Computed values

formula; space group; method; result
CaZrS3 (calcium zirconium sulfide); C2/m; r2SCAN+rVV10; computed minimum vertical gap between the valence and conduction bands 2.14 eV
RaPa(PO4)2; C2/c; HSE06; computed minimum vertical gap between the valence and conduction bands 3.37 eV
In3GaN4; Cm; HSE06; "computed minimum vertical gap between the valence and conduction bands 1.01 eV; computed band gap with SOC 1.01 eV"
Sr8AuP5; I-4; HSE06; "computed minimum vertical gap between the valence and conduction bands 1.77 eV; computed band gap with SOC 1.43 eV; computed smallest same-k valence-to-conduction gap with SOC 1.58 eV"
KMnBi; P4/nmm; HSE06; computed minimum vertical gap between the valence and conduction bands 1.20 eV
SrMgIn2O5; Cmcm; r2SCAN; computed minimum vertical gap between the valence and conduction bands 2.80 eV
CdZnTeSe; R3m; HSE06; "computed minimum vertical gap between the valence and conduction bands 1.65 eV; computed band gap with SOC 1.38 eV; computed smallest same-k valence-to-conduction gap with SOC 1.38 eV"
Na2HgSnS4; I-4; HSE06; computed minimum vertical gap between the valence and conduction bands 2.59 eV